Computed values

Compound  Space group  Functional  net magnetization [μ_B/atom]
CaN2  #139  r2SCAN meta-GGA  0.00
Na2CoPdO4  P2/m  r2SCAN+U  0.12
SrPd4Cu5Zn4  #140  r2SCAN meta-GGA  0.00
Ca3Th2PuN6  #12  r2SCAN meta-GGA  0.00